Computed values

With PBEsol, we obtain for AuPt (P4/mmm, No. 123) a unit cell volume (Z = 1) of 31.89 Å³. Calculations on Co₂GdKO₆ (P4/mmm, No. 123) with MACE-MPA-0 (machine-learned potential) yield a cell volume V of 111.0 Å³, a number of formula units Z of 1 and a volume per atom of 11.10 Å³.